rhombohedral PdPbF6 (No. 148), +1% biaxial strain in the (0001) plane / r²SCAN / lowest Γ-point phonon frequency excluding acoustic modes (imaginary reported as negative): 87.92 cm-1 / average high-frequency dielectric constant: 3.491 / direction-averaged n(0): 1.869
scheelite-type YVO4 (No. 88), Pb-for-Y substitution, 1 in 8 / GGA-PBEsol / calculated maximum bandgap in the neighbourhood of the Fermi energy: 1.773 eV / calculated energy of the lowest unoccupied state relative to the highest occupied state: 0.000 eV; vs experimental value: undoped YVO4 (I41/amd): band gap = 3.8 eV
Na2LaNpO6 (P21/c) / r2SCAN shifted to the HSE06 gap / refractive index at 589 nm in a direction 19° from the a axis: 2.10 / RI at 589 nm (54° from the c axis): 2.10 / refractive index nb at 589 nm: 2.11
tetragonal AgMn2InS4 (No. 121) / r2SCAN with spin–orbit coupling / MAE per unit volume: -0.056 MJ/m³ / MCA energy: -0.032 meV per magnetic atom
Au8Zn2Ga (C2/m) / r²SCAN / elastic constant C46: 1.9 GPa
rhombohedral Mg2GeBi (No. 160) / r2SCAN+rVV10 / first-neighbor distance r(Mg–Ge): 2.75 Å / first-neighbor distance r(Ge–Bi): 2.82 Å
rhombohedral LaAcO2 (No. 166) / r²SCAN / shear modulus G: 59 GPa / E-modulus: 144 GPa
trigonal TlCdInCl6 (No. 149) / HSE / lowest Γ-point phonon frequency excluding acoustic modes (imaginary reported as negative): 32.10 cm-1
D023-ZrGa3 (I4/mmm), (101) surface, ending in Ga over Ga, Ga and Zr / r²SCAN / WF: 4.5 eV
tetragonal Sc2Zn2Al (No. 127) / r²SCAN / ⟨q_Bader⟩(Sc): 1.48 e / ⟨q_Bader⟩(Zn): -1.50 e / ⟨q_Bader⟩(Al): 0.04 e
hexagonal Hf3Pd3Al2 (No. 193) / r²SCAN / calculated band-gap energy (incl. SOC): 0.00 eV
triclinic Fe9F31 (No. 1), transition: Curie / HSE06 fit to orders, Monte Carlo / Curie temperature TC from exchange parameters fitted to HSE06 energies of magnetic configurations: 365 K
germanium-antimony-tellurium-sulfur glass (35 at.% Ge, 21 at.% Sb, 13 at.% Te and 31 at.% S) / r²SCAN (remark: a learned potential made the glass) / εs: 26.690
triclinic Co3Cr4(PO4)6 (No. 2) / r2SCAN+rVV10 / compression modulus: 149 GPa
B19 TiPd (Pmma), +3.38% shear strain between [001] and [100] / optB88-vdW / lowest Γ-point phonon frequency excluding acoustic modes (imaginary reported as negative): 73.10 cm-1
rhombohedral ScHfN2 (No. 166), pair: Hf Sc / a learned potential / lowest two-atom swap energy from a machine-learned potential (MLIP-relaxed cells, no DFT relaxation): -0.03 eV / MLIP energy of the most stable alternative ordering relative to the crystal (smallest cells, or any cell if clearly below the crystal, relaxed with the MLIP but not DFT): -9 meV atom⁻¹
hexagonal Y3Mg3CuZnAl (No. 174) / r²SCAN / compression modulus: 61 GPa
Fm-3m KCl(100) on P63mc BeO(10-10) / r2SCAN+rVV10 with HSE06 band edges / valence band step from BeO to KCl: 0.153 eV / conduction band step from BeO to KCl: -2.85 eV
tetragonal Zn2GeSiP4 (No. 82), at 600 K / r²SCAN / ω at 50% κph accumulation (100 nm grains): 71 cm-1 / ω at 90% κph accumulation (100 nm grains): 148 cm-1
CuGaS2 (Pmn21), electrons / r2SCAN with spin–orbit coupling (remark: The undoped crystal's own electrons and holes change the coefficient by 10 μV/K or more up to 10¹⁸ per cm³ at 300 K, up to 10¹⁹ at 600 K and up to 10¹⁹ at 900 K, and the second set's often at heavier doping and lower temperature too. Those values hang on the gap, and on giving electrons and holes the same relaxation time. r2SCAN can close a real gap. HSE06 gives these bands a gap of 0.73 eV) / peak thermoelectric power factor per relaxation time at 300 K: 1.6 ×10¹⁰ W/(m K² s) / peak thermoelectric power factor per relaxation time at 600 K: 9.5 ×10¹⁰ W/(m K² s) / peak thermoelectric power factor per relaxation time at 900 K: 23 ×10¹⁰ W/(m K² s)
hexagonal Ni3Ge (No. 194) / r²SCAN / heat of formation: -0.2 eV atom⁻¹; vs experimental value: Ni3Ge (Pm-3m): formation enthalpy = -117 kJ/mol, or -0.303 eV/atom
Pmn21 Ag3PS4(110) on R-3m RbLuSe2(10-11) / r2SCAN+rVV10 with HSE06 band edges / valence band step from RbLuSe2 to Ag3PS4: -0.82 eV / conduction band step from RbLuSe2 to Ag3PS4: -1.18 eV
alpha-Mg2V2O7, O vacancy, site 4e at 0.25 0.14 0.68 / HSE (remark: further charges may be stable) / (2+/+) level relative to the valence band maximum: 2.34 eV / (2+/+) level's depth below the conduction band minimum: 2.44 eV
orthorhombic ScAsS3 (No. 62) / r2SCAN+rVV10 and r2SCAN / average energy of the polar longitudinal-optic modes: 31 meV
rhombohedral Mn3W3Si2 (No. 155) / HSE / polycrystalline transverse sound velocity: 3.377 km/s / elastic-constant Debye temperature TD: 480.5 K
HfZr8Os3B12 (Pmmm) / r²SCAN / compression modulus: 237 GPa
hexagonal WSi2 (No. 180), Gd-for-W substitution, 1 in 9 / mBEEF (remark: doubtful) / total magnetization of the cell: 7.234 μB / highest spin moment of any atom: 6.898 μB
tetragonal Hf3ZrO8 (No. 121) / LAK (remark: doubtful) / effective mass of electrons: 0.95 m_0
rhombohedral LaMg2Zn2In2 (No. 166) / r²SCAN / In-site Vzz: 1.59 ×10²¹ V/m² / asymmetry parameter of the electric field gradient at In: 0.00 / size of the In NMR quadrupolar coupling CQ: 29.7 MHz / highest In NQR frequency: 4.95 MHz
Mg5In2Sn4 (P2/m) / r²SCAN / first-neighbor distance r(Mg–Sn): 2.97 Å / smallest magnesium–magnesium separation d_min: 3.02 Å / first-neighbor distance r(Mg–In): 3.12 Å
rhombohedral ZrS2 (No. 166), two-dimensional structure, 1 layer / HISS / calculated Eg: 2.4 eV; vs experimental value: bulk ZrS2 (phase not stated): band gap = 1.68 eV (single crystal, 298 K, indirect, E perpendicular to c, optical transmission)
monoclinic Zr2TiNi2Pd2As4 (No. 6) / r²SCAN / free-carrier plasma frequency: 1.09 eV / root-mean-square Fermi velocity: 2.30 ×10⁵ m/s / figure of merit ρ0λ: 101 ×10⁻¹⁶ Ω m² / lowest free-carrier plasma energy: 0.87 eV / ωp,max: 1.22 eV / product of bulk resistivity and mean free path (ρ0λ) along the optimal axis: 86.1 ×10⁻¹⁶ Ω m²